Simulation summary

Ca1 Hf2 Li2 N4 (space group R3̄m); DFT-r2SCAN; unit cell volume (hexagonal axes): 304.0 Å³; number of formula units Z: 3
WSeTe (space group R3m); DFT (LDA); unit cell volume (hexagonal axes): 194.6 Å³; number of formula units Z: 3
rutile SnO2 (space group P42/mnm); DFT-PBEsol; unit cell volume (6 atoms): 73.29 Å³
Al1 Ga1 N2 (space group P4̄m2); SG4; unit cell volume: 86.84 Å³; number of formula units Z: 2